TaTi3Co12 in Immm, orthorhombic by EAM (force field) => cell volume V (Z = 2) 402.2 Å³
CsKNa2Se2 in P-4m2, tetragonal by r2SCAN+D3(BJ) => unit cell volume 212.2 Å³, number of formula units Z 1, volume per atom 35.37 Å³